| Crystal | Space group | System | Method | BE relative to the VBM [eV] |
|---|---|---|---|---|
| ZrSn(PO4)2 | C2/m | Zr 3d5/2 core level | HSE06 hybrid DFT | 179.70 |